Calculated properties

compound & space group & method & E_f [eV per atom] \\
\hline
monoclinic AsSe6IF6 & No. 13 & r2SCAN+rVV10 & -1.2 \\